Calculated properties

- monoclinic HfO2 in P21/c, Ca on Hf's site next to W on Hf's site: r²SCAN metastable transition level above valence band (+1/0) -0.09 eV